DFT results

ordered TiMoS2.5Te1.5 (P3m1), Va_S⁰ center (site 3 of 5), supercell size: 36 atoms; rVV10; density of states within about 0.4 eV of the Fermi energy: 0.400 states/eV per atom
BaCaNH (P63mc); HLE17; median energy of optical excitations: 4.942 eV
AgAlSnSe4 (I-4); r²SCAN+rVV10 and r²SCAN (remark: signs depend on the cell's orientation); piezo coefficient d14: -8.3 pC/N; piezo coefficient d15: -0.3 pC/N; piezo coefficient d31: 2.3 pC/N; piezo coefficient d36: -10.8 pC/N
amorphous La0.6Ca0.4O1.3 on Ge; dielectric-dependent PBE0 (remark: a learned potential made the glass; this method failed its lab check); computed insulator bandgap E_g: 4.983 eV